formula & symmetry & system & functional & remark & result \\
\hline
Hf$_{3}$Zn$_{5}$ & Cmcm, no. 63 & - & r²SCAN & - & width of hyperbolic range 0.00 eV; mean interband ε2 from 800 to 2500 nm 42 \\
C$_{10}$H$_{9}$NO$_{6}$ & P$\bar{1}$, no. 2 & - & HSE & - & calculated band gap 4.22 eV \\
Ti$_{4}$Fe & I4/m, no. 87 & - & r²SCAN & - & energy of formation -0.05 eV/atom \\
SbO$_{2}$F & Cc, no. 9 & Sb$_{\mathrm{i}}$ center & DD-RSH-CAM & - & transition level above valence band (+5/+3) 2.08 eV; transition level below conduction band (+5/+3) 2.86 eV; transition level above valence band (+3/+1) 3.77 eV \\
Sc$_{2}$MgHf & Pmm2, no. 25 & - & r²SCAN+rVV10 & - & density 5.22 g/cm³; energy above competing phases 123 meV/atom; cohesive energy 4.13 eV/atom; states at Fermi level 1.14 per eV per atom \\
MgNiSiO$_{4}$ & Pnma, no. 62 & - & r²SCAN+U & - & electron density of states mass 12 m_e; effective density of conduction states at 300 K 1e+21 per cm³; distance to the next conduction band of its spin 0.00 eV; hole mass 4.0 m_e; hole density of states mass 3.7 m_e; effective density of valence states at 300 K 1.8e+20 per cm³ \\
Y2In3SnTe6 & C2/m & - & r²SCAN+rVV10 & - & states at the Fermi level 0.30 per eV per atom \\
Ca$_{2}$Cu$_{3}$GaAl$_{4}$ & P$\bar{4}$m2, no. 115 & - & r²SCAN & - & quadrupole coupling size (Ga) 15.2 MHz; highest NQR line (Ga) 7.60 MHz \\
LaOCl/SnSe$_{2}$ van der Waals heterostructure & - & - & r²SCAN+rVV10 with HSE06 band edges & this method failed a lab check: barrier for holes & hole barrier from the lower sheet into the upper 1.57 eV \\
Rb$_{2}$B$_{4}$O$_{5}$(OH)$_{4}$·H$_{2}$O & P$\bar{1}$, no. 2 & - & r²SCAN & - & nearest neighbours (H–O) 0.97 Å; nearest neighbours (B–O) 1.36 Å; nearest neighbours (Rb–O) 2.86 Å \\
CuNbS$_{3}$ & Pnma, no. 62 & vanadium substituting for niobium & r²SCAN with HSE06 band edges & - & transition level above valence band (0/-1) 0.73 eV; transition level below conduction band (0/-1) 0.28 eV \\
Ta3AsSe3 & P63/m & - & r²SCAN & - & electrons per atom (filled shells, Se 4p) 4.3; band centre from the Fermi level (filled shells, Se 4p) -4.16 eV \\
ZrCu$_{2}$Ni$_{2}$Ga & Imm2, no. 44 & -0.5% (001) biaxial strain & HSE12 & - & volume 13.3 Å³/atom \\
Hf2V2O8(SO4) & Cc & - & r²SCAN & - & volume 16.6 Å³/atom \\
Zr4SnSb7 & Pm & - & r²SCAN & - & nearest neighbours (Sn–Sb) 2.91 Å; nearest neighbours (Sb–Sb) 2.94 Å; nearest neighbours (Zr–Sb) 2.94 Å; nearest neighbours (Zr–Sn) 2.97 Å \\
Nb3Ir on AlP(001) & - & - & r²SCAN & - & interface energy 1.05 J/m² \\
Cu$_{2}$ScInO$_{4}$ & P$\bar{3}$m1, no. 164 & hole transport & HSE06+SOC & - & highest power factor over relaxation time (300 K) 37 ×10¹⁰ W/(m K² s); highest power factor over relaxation time (600 K) 69 ×10¹⁰ W/(m K² s); highest power factor over relaxation time (900 K) 91 ×10¹⁰ W/(m K² s) \\
Al2SbAs & I-42d & Al vacancy & r²SCAN+rVV10 with HSE06 band edges & further charges may be stable & unpaired electrons (charge +1) 0.00; unpaired electrons (charge 0) 3; unpaired electrons (charge -1) 2; unpaired electrons (charge -2) 1; unpaired electrons (charge -3) 0.00 \\
Sc$_{8}$PSe$_{3}$S$_{4}$ & R$\bar{3}$m, no. 166 & - & r²SCAN & - & unscreened plasma energy of free electrons 3.73 eV; least unscreened plasma energy over polarisations 3.62 eV; lowest plasmon 19.02 eV; plasmonic quality −ε1/ε2 at 633 nm 0.83; sunlight absorbed by an opaque piece 46 %; daylight through a 10 nm film 70 % \\
Fr$_{2}$RbV$_{3}$F$_{12}$ & R$\bar{3}$, no. 148 & - & r²SCAN+U & - & energy of formation -3.21 eV/atom \\
Sr$_{4}$MgS$_{5}$ & I4/mmm, no. 139 & - & PET-MAD-S 1.6 (machine-learned potential) & - & elastic constant C44 28.76 GPa; Poisson's ratio (Hill average) 0.230; longitudinal speed of sound in a polycrystal 5.441 km/s; transverse speed of sound in a polycrystal 3.221 km/s; elastic Debye temperature 359.0 K \\
In$_{5}$SnSb$_{3}$Te & P1, no. 1 & - & r²SCAN+rVV10 & - & elastic constant (C11) 59.6 GPa; elastic constant (C12) 34.0 GPa; elastic constant (C13) 33.9 GPa; elastic constant (C22) 68.8 GPa; elastic constant (C23) 25.2 GPa; elastic constant (C33) 68.3 GPa \\
AgAu7Zn2 & I4/mmm & - & r²SCAN & - & mean interband ε2 from 800 to 2500 nm 42 \\
RbLiWO4 & I-4 & -1.2% uniaxial strain along [001] & HSE & - & lowest optical phonon at the zone centre (negative if imaginary) 63.35 cm⁻¹ \\